DFT results

Ca2MgIr4Ga3 (P-4m2, tetragonal) | r2SCAN | real part of the dielectric function at 633 nm: -2.1 | imaginary relative permittivity (2nk) at 633 nm: 21